According to revPBE, InSn in P63/mmc has a conventional cell volume of 124.1 Å³ and a number of formula units Z of 2. At the vdW-DF-cx level, NiCu3 in Pm-3m shows a unit-cell volume of 44.27 Å³ and a number of formula units Z of 1.